K2NaHoCl6 (space group P21/c) was studied in r2SCAN+rVV10, where its hole band mass in a direction inclined at 16° to [001] equals 10 mₑ, its hole mass along the b-axis equals 24 mₑ and its effective mass of holes at 16° to the bc-plane normal equals 28 mₑ.